Calculated properties

orthorhombic FeNd3O6 (Cmc21, #36) was studied in r2SCAN+U and HSE06, where its wavenumber ν̃ of the most intense IR line equals 303 cm⁻¹, its IR intensity of the most intense mode equals 1122 km/mol, its IR intensity summed over all modes equals 8001 km/mol and its highest infrared-active longitudinal optical mode frequency equals 657 cm⁻¹.
Within r2SCAN+rVV10 and r2SCAN, SnAg$_2$TeS$_2$ (No. 36) is found to have a wavenumber ν̃ of the most intense IR line of 355 cm⁻¹, an IR intensity of the most intense mode of 311 km/mol, an IR intensity summed over all modes of 1151 km/mol and a highest infrared-active longitudinal optical mode frequency of 372 cm⁻¹.
thorium(IV) nitride (No. 166) was studied in r²SCAN, where its wavenumber ν̃ of the most intense IR line equals 192 cm⁻¹, its IR intensity of the most intense mode equals 6551 km/mol, its IR intensity summed over all modes equals 14451 km/mol and its highest infrared-active longitudinal optical mode frequency equals 627 cm⁻¹.
Within r2SCAN and HSE06, Cu$_2$VO$_7$P (No. 8) is found to have a wavenumber ν̃ of the most intense IR line of 786 cm⁻¹, an IR intensity of the most intense mode of 2075 km/mol, an IR intensity summed over all modes of 10266 km/mol and a highest infrared-active longitudinal optical mode frequency of 1170 cm⁻¹.
Within r2SCAN+rVV10 and r2SCAN, InBa$_3$As$_3$ (No. 62) is found to have a wavenumber ν̃ of the most intense IR line of 132 cm⁻¹, an IR intensity of the most intense mode of 391 km/mol, an IR intensity summed over all modes of 1789 km/mol and a highest infrared-active longitudinal optical mode frequency of 207 cm⁻¹.
InSiSe$_3$ (No. 12) was studied in r2SCAN+rVV10 and r2SCAN, where its wavenumber ν̃ of the most intense IR line equals 315 cm⁻¹, its IR intensity of the most intense mode equals 433 km/mol, its IR intensity summed over all modes equals 1339 km/mol and its highest infrared-active longitudinal optical mode frequency equals 463 cm⁻¹.
tetragonal AsCa4NSe (I4mm, #107) was studied in r²SCAN, where its wavenumber ν̃ of the most intense IR line equals 439 cm⁻¹, its IR intensity of the most intense mode equals 2362 km/mol, its IR intensity summed over all modes equals 5258 km/mol and its highest infrared-active longitudinal optical mode frequency equals 507 cm⁻¹.
CuLaBaTe$_3$ (No. 62) was studied in r2SCAN+rVV10 and r2SCAN, where its wavenumber ν̃ of the most intense IR line equals 121 cm⁻¹, its IR intensity of the most intense mode equals 329 km/mol, its IR intensity summed over all modes equals 976 km/mol and its highest infrared-active longitudinal optical mode frequency equals 177 cm⁻¹.